KGaHf$_2$O$_6$ (Cmcm), (010) surface by band alignment in G0W0 (on r2SCAN's bands) → ionisation energy of the most stable surface (G₀W₀) 6.58 eV, electron affinity χ of the lowest-energy surface from G_0W_0 0.24 eV
Cd2ZnS3 (Cmc21), (110) surface by band alignment in G0W0 (on r2SCAN's bands) → ionisation energy of the most stable surface (G₀W₀) 7.23 eV, surface EA (G0W0) 4.48 eV
Ca$_3$SbBO$_3$ (P6$_3$/mmc), (11$\bar{2}$8) surface by band alignment in G0W0 (on r2SCAN's bands) (remark: about 1.2 eV less on a face of like energy) → ionisation energy of the most stable surface (G₀W₀) 5.12 eV, surface EA (G0W0) 1.46 eV
spinel zinc gallate (Fd$\bar{3}$m), (100) surface by G₀W₀@r2SCAN, with the vacuum from r2SCAN → ionisation energy of the most stable surface (G₀W₀) 8.26 eV, electron affinity χ of the lowest-energy surface from G_0W_0 3.28 eV